* Rh(001) on PdCoO2(01−11) (delafossite structure): r2SCAN+rVV10 work of separation 2.73 J/m², work of adhesion (at most twice the metal's surface energy) 2.73 J/m², contact angle 96 degrees, spacing 1.45 Å
* TiN(100) [Fm-3m] covered by ZrSi(010) [Cmcm]: r2SCAN+rVV10 work of separation 1.43 J/m², shortest distance across 1.89 Å, contact potential 1.74 eV
* Rb2SnCl6(111) [Fm-3m] covered by Fe(111) [Im-3m]: r2SCAN+rVV10 (remark: this method failed a lab check: work of separation) work of separation 1.41 J/m²
* I4/mmm TiAl3(101) on Pmn21 Cu2CdSiS4(010): r2SCAN+rVV10 (remark: this method failed a lab check: work of separation) work of separation 1.45 J/m²
* TlF3(010) [Pnma] covered by Ba2PCl(10-14) [R-3m]: r2SCAN+rVV10 work of separation 1.40 J/m², shortest distance across 2.50 Å
* Cu2O(110) [Pn-3m] covered by V(110) [Im-3m]: r2SCAN+rVV10 (remark: this method failed a lab check: work of separation) work of separation 4.54 J/m²
* CaPtF6(11-20) [R-3] covered by Ga4GeO8(20-1) [C2/m]: r2SCAN+rVV10 work of separation 1.25 J/m², shortest distance across 2.09 Å, interface dipole 1.53 eV
* P-3m1 ZrSe2(0001) on Fm-3m Tl2PtCl6(111): r2SCAN+rVV10 work of separation 0.272 J/m², shortest distance across 3.35 Å, interface dipole -0.173 eV